{"formula": "SnSe2 (0001) on BiOBr (001)", "xc": "r²SCAN+rVV10", "work of separation [J/m²]": 0.208, "shortest distance across [Å]": 3.63, "interface dipole [eV]": -0.0183}
{"formula": "Immm CsS(101) on R3m GeTe(11-20)", "xc": "r²SCAN+rVV10", "work of separation [J/m²]": 0.42, "shortest distance across [Å]": 2.48, "interface dipole [eV]": -3.52}
{"formula": "YTaO4 (010) on LuNbO4 (010)", "xc": "r²SCAN+rVV10", "work of separation [J/m²]": 2.12, "shortest distance across [Å]": 2.32, "interface dipole [eV]": -0.243}
{"formula": "Fm-3m LiCl(100) on P43212 ZnP2(001)", "xc": "r²SCAN+rVV10", "work of separation [J/m²]": 0.289, "shortest distance across [Å]": 2.80, "interface dipole [eV]": -0.316}
{"formula": "InSb (110) on P (010)", "xc": "r²SCAN+rVV10", "work of separation [J/m²]": 0.27, "shortest distance across [Å]": 3.41, "interface dipole [eV]": -0.23}
{"formula": "Xe (111) on Ca3SiO (110)", "xc": "r²SCAN+rVV10", "work of separation [J/m²]": 0.11, "shortest distance across [Å]": 3.69, "interface dipole [eV]": -0.62}
{"formula": "Pm-3m SrTiO3(110) on P42/mnm SnO2(110)", "xc": "r²SCAN+rVV10", "work of separation [J/m²]": 1.07, "shortest distance across [Å]": 2.03, "interface dipole [eV]": -1.05}
{"formula": "P42/mnm RuO2(100) on Pnnm InS(100)", "xc": "r²SCAN+rVV10", "remark": "this method failed a lab check: work of separation", "work of separation [J/m²]": 0.89}